{"compound": "Th4GeAsS2", "space_group": "P2/m, no. 10", "method": "r2SCAN+rVV10", "atomic volume [A^3/atom]": 25.4}
{"compound": "Sc2Pd3Si", "space_group": "P63/mmc, no. 194", "method": "DFT-r2SCAN", "Im ε_inter at ħω = 0.5 eV": 75, "Im ε_inter at ħω = 0.75 eV": 58, "Im ε_inter at ħω = 1 eV": 36, "Im ε_inter at ħω = 1.25 eV": 29, "Im ε_inter at ħω = 1.5 eV": 24, "Im ε_inter at ħω = 2 eV": 21}
{"compound": "La2MgNi", "space_group": "P4/mmm, no. 123", "method": "DFT-r2SCAN", "Im ε_inter at ħω = 0.5 eV": 72, "Im ε_inter at ħω = 0.75 eV": 41, "Im ε_inter at ħω = 1 eV": 27, "Im ε_inter at ħω = 1.25 eV": 24, "Im ε_inter at ħω = 1.5 eV": 22, "Im ε_inter at ħω = 2 eV": 20}
{"compound": "Ni2CuSn", "space_group": "Pmmn", "method": "DFT-r2SCAN", "Ni-site Vzz [×10²¹ V/m²]": -0.62, "nickel electric field gradient (EFG) asymmetry parameter": 0.97, "magnitude of the Ni quadrupole coupling constant [MHz]": 2.45, "highest NQR transition frequency for Ni [MHz]": 1.40, "Cu-site Vzz [×10²¹ V/m²]": 0.94, "copper electric field gradient (EFG) asymmetry parameter": 0.20}
{"compound": "YZnGe", "space_group": "P-6m2, no. 187", "method": "DFT-r2SCAN", "bulk resistivity times mean free path along the axis where the product is largest [×10⁻¹⁶ Ω m²]": 18.1}
{"compound": "K4In3GaS8", "space_group": "P1, no. 1", "method": "HSEsol", "calculated bandgap energy [eV]": 3.15}
{"compound": "Sn7RuW8O32", "space_group": "C2, no. 5", "method": "DFT-r2SCAN", "formation enthalpy [eV per atom]": -1.95}
{"compound": "La2AuGaTe5", "space_group": "Cmc21", "method": "r2SCAN+rVV10", "slope of Eg versus pressure [meV/GPa]": -89.6, "calculated band gap volume deformation potential [eV]": 3.73, "calculated logarithmic volume derivative of the minimum direct bandgap [eV]": 3.64, "bulk modulus (K) [GPa]": 41.6}
{"compound": "InAl3P3Sb", "space_group": "P3m1, no. 156", "method": "DFT-PBEsol", "softest optical mode frequency at q = 0 (negative if unstable) [cm-1]": 45.25}
{"compound": "Ba2Au4Sn3Sb", "space_group": "P-4m2", "system": "121Sb Mössbauer spectrum", "method": "DFT-r2SCAN", "Sb IS vs. InSb [mm/s]": -1.68, "Mössbauer quadrupole coupling of antimony [mm/s]": 6.60, "Sb-site Vzz [×10²¹ V/m²]": -15.1, "antimony electric field gradient (EFG) asymmetry parameter": 0.00}
{"compound": "Ba2MgAu3", "space_group": "Fmmm, no. 69", "method": "DFT-r2SCAN", "DOS at EF [per eV per atom]": 0.70}
{"compound": "Ti5CuZn4", "space_group": "Pmma, no. 51", "method": "DFT-r2SCAN", "elastic stiffness constant C44 [GPa]": 30.3, "elastic stiffness constant C55 [GPa]": 41.7, "elastic stiffness constant C66 [GPa]": 64.9}